Computed values

With PET-OMat, harmonic, on a structure that the potential relaxed and DFT didn't, we obtain for TaNF (P6$_3$/mmc) a lowest zone-center optical phonon frequency (MLIP, imaginary shown as negative) of 53 cm⁻¹, a ML-potential frequency of the top Gamma-point phonon excluding the LO shift of 618 cm⁻¹, a MLIP-predicted frequency of the softest cell-doubling mode (negative for an unstable mode) of -194 cm⁻¹, a most negative phonon frequency (MLIP, 0 if no imaginary modes) of -194 cm⁻¹ and a maximum phonon frequency (machine-learning potential) of 635 cm⁻¹.
With PET-MAD, harmonic, on a structure that the potential relaxed and DFT didn't, we obtain for Pt$_3$AuZn$_4$ (I4/mmm) a lowest zone-center optical phonon frequency (MLIP, imaginary shown as negative) of 37 cm⁻¹, a ML-potential frequency of the top Gamma-point phonon excluding the LO shift of 208 cm⁻¹, a MLIP-predicted frequency of the softest cell-doubling mode (negative for an unstable mode) of 50 cm⁻¹, a most negative phonon frequency (MLIP, 0 if no imaginary modes) of 0 cm⁻¹, a maximum phonon frequency (machine-learning potential) of 216 cm⁻¹ and a first moment of the normalised phonon DOS from a machine-learned potential of 129 cm⁻¹.
Calculations on LaNi5Sb3 (Cmcm) (element: La) with a learned potential, harmonic, on a structure that the potential relaxed and DFT didn't yield a lowest zone-center optical phonon frequency (MLIP, imaginary shown as negative) of 34 cm⁻¹, a ML-potential frequency of the top Gamma-point phonon excluding the LO shift of 285 cm⁻¹, a MLIP-predicted frequency of the softest cell-doubling mode (negative for an unstable mode) of 12 cm⁻¹, a most negative phonon frequency (MLIP, 0 if no imaginary modes) of 0 cm⁻¹, a maximum phonon frequency (machine-learning potential) of 299 cm⁻¹ and a first moment of the normalised phonon DOS from a machine-learned potential of 155 cm⁻¹.
Calculations on BiInTe3 (R3m) with a learned potential, harmonic, on a structure that the potential relaxed and DFT didn't yield a lowest zone-center optical phonon frequency (MLIP, imaginary shown as negative) of 39 cm⁻¹, a ML-potential frequency of the top Gamma-point phonon excluding the LO shift of 148 cm⁻¹, a MLIP-predicted frequency of the softest cell-doubling mode (negative for an unstable mode) of 19 cm⁻¹, a most negative phonon frequency (MLIP, 0 if no imaginary modes) of 0 cm⁻¹, a maximum phonon frequency (machine-learning potential) of 156 cm⁻¹ and a first moment of the normalised phonon DOS from a machine-learned potential of 86 cm⁻¹.
Calculations on Ir$_3$AsTe$_3$ (P6$_3$/m) (element: Te) with a learned potential, harmonic, on a structure that the potential relaxed and DFT didn't yield a lowest zone-center optical phonon frequency (MLIP, imaginary shown as negative) of -19 cm⁻¹, a ML-potential frequency of the top Gamma-point phonon excluding the LO shift of 195 cm⁻¹, a MLIP-predicted frequency of the softest cell-doubling mode (negative for an unstable mode) of -18 cm⁻¹, a most negative phonon frequency (MLIP, 0 if no imaginary modes) of -19 cm⁻¹ and a maximum phonon frequency (machine-learning potential) of 219 cm⁻¹.
With PET-MAD, harmonic (on a structure that the potential relaxed and DFT didn't), we obtain for anti-NiAs-type MoH (element: Mo) a lowest zone-center optical phonon frequency (MLIP, imaginary shown as negative) of 162 cm⁻¹, a ML-potential frequency of the top Gamma-point phonon excluding the LO shift of 875 cm⁻¹, a MLIP-predicted frequency of the softest cell-doubling mode (negative for an unstable mode) of 104 cm⁻¹, a most negative phonon frequency (MLIP, 0 if no imaginary modes) of 0 cm⁻¹, a maximum phonon frequency (machine-learning potential) of 911 cm⁻¹ and a first moment of the normalised phonon DOS from a machine-learned potential of 470 cm⁻¹.
Calculations on PdBeSi$_3$ (P3m1) with a learned potential, harmonic, on a structure that the potential relaxed and DFT didn't yield a lowest zone-center optical phonon frequency (MLIP, imaginary shown as negative) of 49 cm⁻¹, a ML-potential frequency of the top Gamma-point phonon excluding the LO shift of 539 cm⁻¹, a MLIP-predicted frequency of the softest cell-doubling mode (negative for an unstable mode) of -23 cm⁻¹, a most negative phonon frequency (MLIP, 0 if no imaginary modes) of -23 cm⁻¹ and a maximum phonon frequency (machine-learning potential) of 552 cm⁻¹.
With PET-MAD, harmonic (on a structure that the potential relaxed and DFT didn't), we obtain for HfBeB (Pmmm) a lowest zone-center optical phonon frequency (MLIP, imaginary shown as negative) of 133 cm⁻¹, a ML-potential frequency of the top Gamma-point phonon excluding the LO shift of 705 cm⁻¹, a MLIP-predicted frequency of the softest cell-doubling mode (negative for an unstable mode) of 90 cm⁻¹, a most negative phonon frequency (MLIP, 0 if no imaginary modes) of 0 cm⁻¹, a maximum phonon frequency (machine-learning potential) of 713 cm⁻¹ and a first moment of the normalised phonon DOS from a machine-learned potential of 387 cm⁻¹.
With a learned potential, harmonic, on a structure that the potential relaxed and DFT didn't, we obtain for Li2WO4 (P21/c) a lowest zone-center optical phonon frequency (MLIP, imaginary shown as negative) of 76 cm⁻¹, a ML-potential frequency of the top Gamma-point phonon excluding the LO shift of 866 cm⁻¹, a MLIP-predicted frequency of the softest cell-doubling mode (negative for an unstable mode) of 46 cm⁻¹, a most negative phonon frequency (MLIP, 0 if no imaginary modes) of 0 cm⁻¹, a maximum phonon frequency (machine-learning potential) of 962 cm⁻¹ and a first moment of the normalised phonon DOS from a machine-learned potential of 406 cm⁻¹.
With PET-MAD, harmonic, on a structure that the potential relaxed and DFT didn't, we obtain for CsRhP (P4/nmm) a lowest zone-center optical phonon frequency (MLIP, imaginary shown as negative) of 41 cm⁻¹, a ML-potential frequency of the top Gamma-point phonon excluding the LO shift of 376 cm⁻¹, a MLIP-predicted frequency of the softest cell-doubling mode (negative for an unstable mode) of -10 cm⁻¹, a most negative phonon frequency (MLIP, 0 if no imaginary modes) of -10 cm⁻¹ and a maximum phonon frequency (machine-learning potential) of 376 cm⁻¹.
With a learned potential, harmonic, on a structure that the potential relaxed and DFT didn't, we obtain for BaMg2P2 (I4/mmm) (element: Ba) a lowest zone-center optical phonon frequency (MLIP, imaginary shown as negative) of 67 cm⁻¹, a ML-potential frequency of the top Gamma-point phonon excluding the LO shift of 357 cm⁻¹, a MLIP-predicted frequency of the softest cell-doubling mode (negative for an unstable mode) of 36 cm⁻¹, a most negative phonon frequency (MLIP, 0 if no imaginary modes) of 0 cm⁻¹, a maximum phonon frequency (machine-learning potential) of 396 cm⁻¹ and a first moment of the normalised phonon DOS from a machine-learned potential of 213 cm⁻¹.
With PET-MAD, harmonic (on a structure that the potential relaxed and DFT didn't), we obtain for YPtSn (P$\bar{6}$2m) a lowest zone-center optical phonon frequency (MLIP, imaginary shown as negative) of 76 cm⁻¹, a ML-potential frequency of the top Gamma-point phonon excluding the LO shift of 184 cm⁻¹, a MLIP-predicted frequency of the softest cell-doubling mode (negative for an unstable mode) of 55 cm⁻¹, a most negative phonon frequency (MLIP, 0 if no imaginary modes) of 0 cm⁻¹, a maximum phonon frequency (machine-learning potential) of 184 cm⁻¹ and a first moment of the normalised phonon DOS from a machine-learned potential of 116 cm⁻¹.
With a learned potential, harmonic, on a structure that the potential relaxed and DFT didn't, we obtain for GdIrH$_6$ (F$\bar{4}$3m) (element: H) a lowest zone-center optical phonon frequency (MLIP, imaginary shown as negative) of 140 cm⁻¹, a ML-potential frequency of the top Gamma-point phonon excluding the LO shift of 2096 cm⁻¹, a MLIP-predicted frequency of the softest cell-doubling mode (negative for an unstable mode) of 50 cm⁻¹, a most negative phonon frequency (MLIP, 0 if no imaginary modes) of 0 cm⁻¹, a maximum phonon frequency (machine-learning potential) of 2109 cm⁻¹ and a first moment of the normalised phonon DOS from a machine-learned potential of 921 cm⁻¹.
With a learned potential, harmonic, on a structure that the potential relaxed and DFT didn't, we obtain for RuBe$_2$Zn (Fm$\bar{3}$m) a lowest zone-center optical phonon frequency (MLIP, imaginary shown as negative) of 195 cm⁻¹, a ML-potential frequency of the top Gamma-point phonon excluding the LO shift of 443 cm⁻¹, a MLIP-predicted frequency of the softest cell-doubling mode (negative for an unstable mode) of 76 cm⁻¹, a most negative phonon frequency (MLIP, 0 if no imaginary modes) of 0 cm⁻¹, a maximum phonon frequency (machine-learning potential) of 474 cm⁻¹ and a first moment of the normalised phonon DOS from a machine-learned potential of 288 cm⁻¹.
With a learned potential, harmonic, on a structure that the potential relaxed and DFT didn't, we obtain for BiAlB$_2$O$_6$ (C2) a lowest zone-center optical phonon frequency (MLIP, imaginary shown as negative) of 114 cm⁻¹, a ML-potential frequency of the top Gamma-point phonon excluding the LO shift of 1456 cm⁻¹, a MLIP-predicted frequency of the softest cell-doubling mode (negative for an unstable mode) of 24 cm⁻¹, a most negative phonon frequency (MLIP, 0 if no imaginary modes) of 0 cm⁻¹, a maximum phonon frequency (machine-learning potential) of 1530 cm⁻¹ and a first moment of the normalised phonon DOS from a machine-learned potential of 549 cm⁻¹.
With a learned potential, harmonic, on a structure that the potential relaxed and DFT didn't, we obtain for NbReSi (P$\bar{6}$2m) a lowest zone-center optical phonon frequency (MLIP, imaginary shown as negative) of 100 cm⁻¹, a ML-potential frequency of the top Gamma-point phonon excluding the LO shift of 477 cm⁻¹, a MLIP-predicted frequency of the softest cell-doubling mode (negative for an unstable mode) of 72 cm⁻¹, a most negative phonon frequency (MLIP, 0 if no imaginary modes) of 0 cm⁻¹, a maximum phonon frequency (machine-learning potential) of 512 cm⁻¹ and a first moment of the normalised phonon DOS from a machine-learned potential of 233 cm⁻¹.
With a learned potential, harmonic, on a structure that the potential relaxed and DFT didn't, we obtain for Nb$_3$Mo$_3$BeSn$_2$ (P$\bar{6}$2m) (element: Sn) a lowest zone-center optical phonon frequency (MLIP, imaginary shown as negative) of 99 cm⁻¹, a ML-potential frequency of the top Gamma-point phonon excluding the LO shift of 622 cm⁻¹, a MLIP-predicted frequency of the softest cell-doubling mode (negative for an unstable mode) of 43 cm⁻¹, a most negative phonon frequency (MLIP, 0 if no imaginary modes) of 0 cm⁻¹, a maximum phonon frequency (machine-learning potential) of 626 cm⁻¹ and a first moment of the normalised phonon DOS from a machine-learned potential of 218 cm⁻¹.
With a learned potential, harmonic, on a structure that the potential relaxed and DFT didn't, we obtain for Na$_3$YCu$_2$Se$_4$ (P2$_1$/m) a lowest zone-center optical phonon frequency (MLIP, imaginary shown as negative) of 39 cm⁻¹, a ML-potential frequency of the top Gamma-point phonon excluding the LO shift of 254 cm⁻¹, a MLIP-predicted frequency of the softest cell-doubling mode (negative for an unstable mode) of 23 cm⁻¹, a most negative phonon frequency (MLIP, 0 if no imaginary modes) of 0 cm⁻¹, a maximum phonon frequency (machine-learning potential) of 267 cm⁻¹ and a first moment of the normalised phonon DOS from a machine-learned potential of 137 cm⁻¹.
Calculations on Na$_2$HgGe (Cmcm) (element: Na) with PET-OMAD, harmonic, on a structure that the potential relaxed and DFT didn't yield a lowest zone-center optical phonon frequency (MLIP, imaginary shown as negative) of 35 cm⁻¹, a ML-potential frequency of the top Gamma-point phonon excluding the LO shift of 212 cm⁻¹, a MLIP-predicted frequency of the softest cell-doubling mode (negative for an unstable mode) of 26 cm⁻¹, a most negative phonon frequency (MLIP, 0 if no imaginary modes) of 0 cm⁻¹, a maximum phonon frequency (machine-learning potential) of 214 cm⁻¹ and a first moment of the normalised phonon DOS from a machine-learned potential of 108 cm⁻¹.
Calculations on NaAuTe (P63/mmc) (element: Na) with PET-MAD, harmonic (on a structure that the potential relaxed and DFT didn't) yield a lowest zone-center optical phonon frequency (MLIP, imaginary shown as negative) of 22 cm⁻¹, a ML-potential frequency of the top Gamma-point phonon excluding the LO shift of 142 cm⁻¹, a MLIP-predicted frequency of the softest cell-doubling mode (negative for an unstable mode) of 15 cm⁻¹, a most negative phonon frequency (MLIP, 0 if no imaginary modes) of 0 cm⁻¹, a maximum phonon frequency (machine-learning potential) of 172 cm⁻¹ and a first moment of the normalised phonon DOS from a machine-learned potential of 85 cm⁻¹.
Calculations on KAg$_2$As (P4/nmm) with a learned potential, harmonic, on a structure that the potential relaxed and DFT didn't yield a lowest zone-center optical phonon frequency (MLIP, imaginary shown as negative) of 40 cm⁻¹, a ML-potential frequency of the top Gamma-point phonon excluding the LO shift of 236 cm⁻¹, a MLIP-predicted frequency of the softest cell-doubling mode (negative for an unstable mode) of 25 cm⁻¹, a most negative phonon frequency (MLIP, 0 if no imaginary modes) of 0 cm⁻¹, a maximum phonon frequency (machine-learning potential) of 239 cm⁻¹ and a first moment of the normalised phonon DOS from a machine-learned potential of 115 cm⁻¹.
With PET-OMAD, harmonic (on a structure that the potential relaxed and DFT didn't), we obtain for RbBaAs (F$\bar{4}$3m) (element: Ba) a lowest zone-center optical phonon frequency (MLIP, imaginary shown as negative) of 90 cm⁻¹, a ML-potential frequency of the top Gamma-point phonon excluding the LO shift of 116 cm⁻¹, a MLIP-predicted frequency of the softest cell-doubling mode (negative for an unstable mode) of 23 cm⁻¹, a most negative phonon frequency (MLIP, 0 if no imaginary modes) of 0 cm⁻¹, a maximum phonon frequency (machine-learning potential) of 141 cm⁻¹ and a first moment of the normalised phonon DOS from a machine-learned potential of 81 cm⁻¹.
With PET-OMAD, harmonic (on a structure that the potential relaxed and DFT didn't), we obtain for Cs$_2$CuSb (Cmcm) (element: Cu) a lowest zone-center optical phonon frequency (MLIP, imaginary shown as negative) of 35 cm⁻¹, a ML-potential frequency of the top Gamma-point phonon excluding the LO shift of 243 cm⁻¹, a MLIP-predicted frequency of the softest cell-doubling mode (negative for an unstable mode) of 15 cm⁻¹, a most negative phonon frequency (MLIP, 0 if no imaginary modes) of 0 cm⁻¹, a maximum phonon frequency (machine-learning potential) of 246 cm⁻¹ and a first moment of the normalised phonon DOS from a machine-learned potential of 76 cm⁻¹.
With a learned potential, harmonic, on a structure that the potential relaxed and DFT didn't, we obtain for LaZnSbO (P4/nmm) (element: Sb) a lowest zone-center optical phonon frequency (MLIP, imaginary shown as negative) of 63 cm⁻¹, a ML-potential frequency of the top Gamma-point phonon excluding the LO shift of 409 cm⁻¹, a MLIP-predicted frequency of the softest cell-doubling mode (negative for an unstable mode) of 27 cm⁻¹, a most negative phonon frequency (MLIP, 0 if no imaginary modes) of 0 cm⁻¹, a maximum phonon frequency (machine-learning potential) of 497 cm⁻¹ and a first moment of the normalised phonon DOS from a machine-learned potential of 183 cm⁻¹.
With a learned potential, harmonic, on a structure that the potential relaxed and DFT didn't, we obtain for Na3VO4 (P213) a lowest zone-center optical phonon frequency (MLIP, imaginary shown as negative) of -74 cm⁻¹, a ML-potential frequency of the top Gamma-point phonon excluding the LO shift of 920 cm⁻¹, a MLIP-predicted frequency of the softest cell-doubling mode (negative for an unstable mode) of -83 cm⁻¹, a most negative phonon frequency (MLIP, 0 if no imaginary modes) of -83 cm⁻¹ and a maximum phonon frequency (machine-learning potential) of 951 cm⁻¹.
Calculations on NaCa$_4$B$_3$O$_9$ (P1) with a learned potential, harmonic, on a structure that the potential relaxed and DFT didn't yield a lowest zone-center optical phonon frequency (MLIP, imaginary shown as negative) of 110 cm⁻¹, a ML-potential frequency of the top Gamma-point phonon excluding the LO shift of 1324 cm⁻¹, a MLIP-predicted frequency of the softest cell-doubling mode (negative for an unstable mode) of 76 cm⁻¹, a most negative phonon frequency (MLIP, 0 if no imaginary modes) of 0 cm⁻¹, a maximum phonon frequency (machine-learning potential) of 1420 cm⁻¹ and a first moment of the normalised phonon DOS from a machine-learned potential of 478 cm⁻¹.
With a learned potential, harmonic, on a structure that the potential relaxed and DFT didn't, we obtain for Nb$_6$Sn$_2$B (P$\bar{6}$2m) (element: Sn) a lowest zone-center optical phonon frequency (MLIP, imaginary shown as negative) of 94 cm⁻¹, a ML-potential frequency of the top Gamma-point phonon excluding the LO shift of 578 cm⁻¹, a MLIP-predicted frequency of the softest cell-doubling mode (negative for an unstable mode) of 63 cm⁻¹, a most negative phonon frequency (MLIP, 0 if no imaginary modes) of 0 cm⁻¹, a maximum phonon frequency (machine-learning potential) of 601 cm⁻¹ and a first moment of the normalised phonon DOS from a machine-learned potential of 211 cm⁻¹.
With a learned potential, harmonic, on a structure that the potential relaxed and DFT didn't, we obtain for Na$_3$BN$_2$ (P4$_2$/mnm) a lowest zone-center optical phonon frequency (MLIP, imaginary shown as negative) of 35 cm⁻¹, a ML-potential frequency of the top Gamma-point phonon excluding the LO shift of 1637 cm⁻¹, a MLIP-predicted frequency of the softest cell-doubling mode (negative for an unstable mode) of -85 cm⁻¹, a most negative phonon frequency (MLIP, 0 if no imaginary modes) of -85 cm⁻¹ and a maximum phonon frequency (machine-learning potential) of 1695 cm⁻¹.